Computed values

| crystal | space group | method | result |
|---|---|---|---|
| Ga3SiCN3 | No. 31 | HSE06+D3 | volume of the conventional unit cell 172.8 Å³; number of formula units Z 2 |
| MgSr2O2I2 | No. 12 | hybrid DFT (HSE06) | volume of the conventional unit cell 353.9 Å³; number of atoms in the cell 14 |
| AlInO3 | No. 8 | DFT (r2SCAN) | volume of the conventional unit cell (Z = 4) 222.0 Å³ |
| KCP | No. 9 | LAK | volume of the conventional unit cell 352.6 Å³; number of atoms in the cell 12 |
| ReMoW2Te8 | No. 25 | r²SCAN+rVV10 | volume of the conventional unit cell 310.0 Å³; number of formula units Z 1 |
| In8P5As3 | Pm | DFT-PBE | volume of the conventional unit cell 441.2 Å³; number of formula units Z 1 |
| Zn5HgTe6 | No. 156 | WC | volume of the conventional unit cell (12 atoms) 346.3 Å³ |
| Mo2YbNaO8 | No. 82 | DFT (r2SCAN) | volume of the conventional unit cell (24 atoms) 295.0 Å³; volume per atom 12.29 Å³ |
| Ruddlesden-Popper Cu2K3F7 | - | DFT (r2SCAN) | volume of the conventional unit cell (24 atoms) 341.0 Å³ |
| AlInP2 | No. 24 | DFT (r2SCAN) | volume of the conventional unit cell 733.8 Å³; number of formula units Z 8 |
| InMo3 | No. 223 | PET-OMat-S (machine-learned potential) | volume of the conventional unit cell (8 atoms) 133.2 Å³ |
| delafossite copper aluminum oxide | No. 166 | hybrid DFT (HSE06) | volume of the conventional unit cell (hexagonal axes, 12 atoms) 119.5 Å³ |